Mo₃Cr (space group Immm), (001)-plane biaxial strain: +2% by r2SCAN+rVV10 -> density of electronic states g(E) within roughly 0.2 eV on either side of the Fermi level 0.633 states/eV per atom, avg. Fermi velocity vF 6.239 10⁵ m/s
Y₄P₃Bi (space group Cmmm) by r²SCAN -> density of electronic states g(E) within roughly 0.2 eV on either side of the Fermi level 0.095 states/eV per atom
ZrTiPd2 (space group P4/mmm), -0.5% biaxial strain in the (001) plane by GGA-PBEsol -> density of electronic states g(E) within roughly 0.2 eV on either side of the Fermi level 0.961 states/eV per atom, avg. Fermi velocity vF 3.656 10⁵ m/s, E(ε) − E(0) 0.373 meV atom⁻¹, average in-plane stress (σxx + σyy)/2 (tensile > 0) -0.617 GPa
CoGa₂Al₆ (space group Immm) by OFR2 -> density of electronic states g(E) within roughly 0.2 eV on either side of the Fermi level 0.252 states/eV per atom